First-principles data

r²SCAN+rVV10 predicts that Ba13Sn8Si6P22 (I-42m, tetragonal) has a unit cell volume (98 atoms) of 2660 Å³. DFT (r2SCAN) predicts that CrCo2 (Cmcm) has a unit cell volume of 138.6 Å³ and a number of atoms in the cell of 12.